First-principles data

[r²SCAN] Mg2CdHgSe4 [I-4]: crystallographic density Dx = 5.086 g/cm³, average nearest-neighbour interatomic distance = 2.593 Å, a = 6.038 Å, c lattice constant = 12.13 Å, mean nearest-neighbour (NN) distance of selenium for a coordination number of 4 = 2.620 Å
[r2SCAN+rVV10] BaSb3 [C2/m, No. 12]: crystallographic density Dx = 5.97 g/cm³, formation energy ΔEcp relative to the most competing phases = -18 meV per atom, cohesive energy per atom = 3.33 eV atom⁻¹, density of states at the Fermi energy = 0.12 per eV per atom
[r2SCAN+rVV10] amorphous Ge–As–Se (27 at.% Ge, 38 at.% As and 35 at.% Se) (remark: a learned potential made the glass): mass density ρm = 4.66 g/cm³
[r²SCAN] Cu4Si2SeS5 [P1, No. 1]: crystallographic density Dx = 4.23 g/cm³, formation energy ΔEcp relative to the most competing phases = 5 meV per atom, cohesive energy per atom = 4.04 eV atom⁻¹
[r2SCAN+rVV10] amorphous Zn-In-Sn-O (cation ratio Zn:In:Sn = 52:25:23) (remark: a learned potential made the glass): dens. = 6.200 g/cm³, Young's modulus = 102.790 GPa, mean number of nearest neighbours around a cation = 4.913, average bond length = 2.057 Å, formation energy per atom = -1.666 eV atom⁻¹
[r2SCAN+rVV10] Ba3Se [R-3m, No. 166]: crystallographic density Dx = 3.85 g/cm³
[HSE06] Li2GaScO4 [I-4, No. 82]: crystallographic density Dx = 3.454 g/cm³, average nearest-neighbour interatomic distance = 1.908 Å, a = 4.512 Å, c lattice constant = 9.096 Å, mean distance d_avg of the 4 nearest atoms from the Sc site = 1.976 Å
[r²SCAN] Pt [R-3m, No. 166]: crystallographic density Dx = 21.09 g/cm³, average nearest-neighbour interatomic distance = 2.754 Å, a = 2.754 Å, c lattice constant = 21.05 Å, shortest interatomic distance involving Pt = 2.754 Å [observed: Pt (cubic, Fm-3m): density 21450 kg/m³ (293 K)]
[r²SCAN] Cs2ThAu2Se4 [C2/m, No. 12]: crystallographic density Dx = 6.673 g/cm³, average nearest-neighbour interatomic distance = 2.859 Å, a = 18.40 Å, unit cell dimension b = 4.429 Å, c lattice constant = 8.067 Å, cell angle beta (conventional cell) = 113.9 deg
[r²SCAN] wurtzite-stannite Cu2CdGeS4 [Pmn21, No. 31]: crystallographic density Dx = 4.62 g/cm³, formation energy ΔEcp relative to the most competing phases = -4 meV per atom, cohesive energy per atom = 3.59 eV atom⁻¹ [observed: density 4.6 g/cm³ (orthorhombic, calculated from X-ray cell)]
[r2SCAN+rVV10] RbBr3 [Pnma, No. 62]: crystallographic density Dx = 3.97 g/cm³, formation energy ΔEcp relative to the most competing phases = -47 meV per atom, cohesive energy per atom = 2.38 eV atom⁻¹
[r²SCAN] Ho2Pd6Be [Fm-3m, No. 225]: crystallographic density Dx = 11.20 g/cm³, formation energy ΔEcp relative to the most competing phases = -69 meV per atom, density of states at the Fermi energy = 0.29 per eV per atom